CoPd3Si8 (space group Cmmm) was studied in DFT (PBE), where its volume of the unit cell equals 368.2 Å³ and its number of atoms in the cell equals 24.